{"formula": "Sr₂Pd₄Ga₃Bi", "sg": "P-4m2", "xc": "r2SCAN", "G [GPa]": 20.9, "modulus of elasticity [GPa]": 57.9, "Poisson's ratio ν": 0.38, "volumetric mass density [g cm⁻³]": 7.96, "bulk modulus under hydrostatic loading [GPa]": 82.9, "universal anisotropy index A^U": 0.37}
{"formula": "Pt₃Bi₂S₂", "sg": "I2₁3", "xc": "PBEsol", "G [GPa]": 11, "modulus of elasticity [GPa]": 32}
{"formula": "Nb₃Co₆Si₂", "sg": "Im-3m", "xc": "r2SCAN", "G [GPa]": 132, "modulus of elasticity [GPa]": 325, "Poisson's ratio ν": 0.23, "volumetric mass density [g cm⁻³]": 8.39, "bulk modulus under hydrostatic loading [GPa]": 204, "universal anisotropy index A^U": 0.33}
{"formula": "ZnInAsS", "sg": "R3m", "xc": "r2SCAN", "G [GPa]": 29, "modulus of elasticity [GPa]": 75}
{"formula": "Mg₃RhIn₃", "sg": "P6₃/mmc", "xc": "r2SCAN", "G [GPa]": 24.7, "modulus of elasticity [GPa]": 64.1, "Poisson's ratio ν": 0.30, "volumetric mass density [g cm⁻³]": 5.95, "bulk modulus under hydrostatic loading [GPa]": 51.4, "universal anisotropy index A^U": 0.21}
{"formula": "potassium aurate(III)", "sg": "Pmmm", "xc": "r2SCAN", "G [GPa]": 25, "modulus of elasticity [GPa]": 66}
{"formula": "LaNiRhIn", "sg": "Pmma", "xc": "r2SCAN", "G [GPa]": 25.7, "modulus of elasticity [GPa]": 69.9, "Poisson's ratio ν": 0.36, "volumetric mass density [g cm⁻³]": 8.48, "bulk modulus under hydrostatic loading [GPa]": 82.2, "universal anisotropy index A^U": 13}
{"formula": "CaLaSi₃", "sg": "Cmcm", "xc": "r2SCAN", "G [GPa]": 48.0, "modulus of elasticity [GPa]": 118, "Poisson's ratio ν": 0.23, "volumetric mass density [g cm⁻³]": 3.90, "bulk modulus under hydrostatic loading [GPa]": 73.1, "universal anisotropy index A^U": 0.17}
{"formula": "CaMg₂Ni", "sg": "Cmcm", "xc": "r2SCAN", "G [GPa]": 20.5, "modulus of elasticity [GPa]": 53.3, "Poisson's ratio ν": 0.30, "volumetric mass density [g cm⁻³]": 2.80, "bulk modulus under hydrostatic loading [GPa]": 43.3, "universal anisotropy index A^U": 0.80}
{"formula": "Ga₄SnSb₂Se", "sg": "I-4", "xc": "r2SCAN+rVV10", "G [GPa]": 31, "modulus of elasticity [GPa]": 78}
{"formula": "GeSi", "sg": "C2/m", "xc": "r2SCAN", "G [GPa]": 54.6, "modulus of elasticity [GPa]": 133, "Poisson's ratio ν": 0.22, "volumetric mass density [g cm⁻³]": 3.81, "bulk modulus under hydrostatic loading [GPa]": 78.8, "universal anisotropy index A^U": 0.20}
{"formula": "Hf₂Ni", "sg": "I4/mcm", "xc": "r2SCAN", "G [GPa]": 24, "modulus of elasticity [GPa]": 68}
{"formula": "magnesium tetraboride", "sg": "Pnma", "xc": "r2SCAN", "G [GPa]": 120, "modulus of elasticity [GPa]": 289}
{"formula": "Sc₃Zr₂In", "sg": "Pmc2₁", "xc": "r2SCAN", "G [GPa]": 39.1, "modulus of elasticity [GPa]": 99.7, "Poisson's ratio ν": 0.28, "volumetric mass density [g cm⁻³]": 5.09, "bulk modulus under hydrostatic loading [GPa]": 74.2, "universal anisotropy index A^U": 0.18}
{"formula": "MoMnCo₂", "sg": "Fm-3m", "xc": "r2SCAN", "G [GPa]": 119, "modulus of elasticity [GPa]": 301}
{"formula": "La₆Bi₃Sb₂Te", "sg": "C2/m", "xc": "r2SCAN+rVV10", "G [GPa]": 32.1, "modulus of elasticity [GPa]": 80.9, "Poisson's ratio ν": 0.26, "volumetric mass density [g cm⁻³]": 7.16, "bulk modulus under hydrostatic loading [GPa]": 56.2, "universal anisotropy index A^U": 1.7}
{"formula": "NaLaNb₂O₇", "sg": "I-4m2", "xc": "r2SCAN", "G [GPa]": 41, "modulus of elasticity [GPa]": 107}
{"formula": "Na₃Ti₈N₁₂", "sg": "P-3m1", "xc": "r2SCAN", "G [GPa]": 87, "modulus of elasticity [GPa]": 218}
{"formula": "LaBi₂O₄Cl", "sg": "P4/mmm", "xc": "r2SCAN+rVV10", "G [GPa]": 35, "modulus of elasticity [GPa]": 91}
{"formula": "KPaO3", "sg": "Pm-3m", "xc": "r2SCAN", "G [GPa]": 68, "modulus of elasticity [GPa]": 176}
{"formula": "K₅Bi₂Sb₂", "sg": "C2/m", "xc": "r2SCAN", "G [GPa]": 9, "modulus of elasticity [GPa]": 23}
{"formula": "NiAlP", "sg": "F-43m", "xc": "r2SCAN", "G [GPa]": 52.5, "modulus of elasticity [GPa]": 141, "Poisson's ratio ν": 0.34, "volumetric mass density [g cm⁻³]": 4.84, "bulk modulus under hydrostatic loading [GPa]": 149, "universal anisotropy index A^U": 1.8}
{"formula": "SrTe₂", "sg": "Pnma", "xc": "r2SCAN+rVV10", "G [GPa]": 25.1, "modulus of elasticity [GPa]": 62.3, "Poisson's ratio ν": 0.24, "volumetric mass density [g cm⁻³]": 5.76, "bulk modulus under hydrostatic loading [GPa]": 40.0, "universal anisotropy index A^U": 0.39}
{"formula": "CaPd₂Sn", "sg": "P6₃/mmc", "xc": "r2SCAN", "G [GPa]": 33.8, "modulus of elasticity [GPa]": 86.6, "Poisson's ratio ν": 0.28, "volumetric mass density [g cm⁻³]": 7.44, "bulk modulus under hydrostatic loading [GPa]": 59.8, "universal anisotropy index A^U": 0.51}